First-principles data

With DFT-r2SCAN, we obtain for monoclinic Nb5Ta2 in C2/m, monoclinic a theoretical band gap of 0.0 eV.

With PET-MAD-S 1.6 (machine-learned potential), we obtain for monoclinic Bi3S3Sb in P21/m, monoclinic (-1% (100) biaxial strain) a volume of 30 Å³/atom.